{"formula": "RbCdClBr2", "sg": "P21/m", "case": "+1.5% biaxial strain in the (001) plane", "xc": "LDA", "energy relative to the unstrained cell [meV/atom]": 1.335, "mean in-plane stress, positive in tension [GPa]": 0.463}
{"formula": "MnPt4CoNi3", "sg": "Imm2", "case": "+1% biaxial strain in the (001) plane", "xc": "MACE-MPA-0 (machine-learned potential)", "energy relative to the unstrained cell [meV/atom]": 2.859, "mean in-plane stress, positive in tension [GPa]": 3.347}
{"formula": "Al5BN6", "sg": "P31m", "case": "+3% uniaxial strain along [0001], other dimensions held", "xc": "PBEsol", "energy relative to the unstrained cell [meV/atom]": 10.36, "uniaxial stress, positive in tension [GPa]": 11.65}
{"formula": "InAlTe3", "sg": "P21/m", "case": "+3.6% shear strain between [010] and [001]", "xc": "r2SCAN+D3(BJ)", "energy relative to the unstrained cell [meV/atom]": 0.870, "shear stress [GPa]": 0.221}